1. hexagonal Zn$_2$SbTe (space group P-6m2, No. 187): HSE06 formation energy -0.03 eV/atom
2. monoclinic ZrV$_2$TaN$_4$ (space group P2/m, No. 10): r²SCAN formation energy -1.34 eV/atom
3. tetragonal PtTe (space group P4$_2$/m, No. 84): r2SCAN+rVV10 formation energy -0.30 eV/atom
4. TiCrGaC (space group P63mc): r²SCAN formation energy -0.47 eV/atom
5. cubic TiNiCu$_2$ (space group F-43m, No. 216): MACE-MPA-0 (machine-learned potential) formation energy -0.16 eV/atom
6. InAlO3 (space group Cmc21): HSE06+D3(BJ) formation energy -2.32 eV/atom
7. Mg4HgAl2Te4Se4 (space group I-4m2): r2SCAN+rVV10 formation energy -0.92 eV/atom
8. Eu4Pa3O12 (space group P1): r²SCAN formation energy -3.71 eV/atom
9. tetragonal Be$_2$SnGeP$_4$ (space group I-4, No. 82): HSE06 formation energy -0.31 eV/atom
10. monoclinic In$_3$AlPAs$_3$ (space group Cm, No. 8): r2SCAN+D3(BJ)-ATM formation energy -0.42 eV/atom
11. CaNi2Al (space group Fm-3m): r²SCAN formation energy -0.11 eV/atom
12. orthorhombic CsKAl$_6$O$_4$N$_4$ (space group C222, No. 21): r²SCAN formation energy -2.06 eV/atom
13. monoclinic Na$_3$MgPu$_2$S$_6$ (space group C2/m, No. 12): r²SCAN formation energy -1.77 eV/atom
14. CaN6 (space group Fddd): optPBE-vdW formation energy -0.26 eV/atom [observed: formation enthalpy = 3.5 kcal/mol (298 K)]
15. HgTiO3 (space group R-3): HSE06 formation energy -1.98 eV/atom
16. trigonal LaIrNbO$_6$ (space group P-31c, No. 163): GGA-PBEsol formation energy -2.30 eV/atom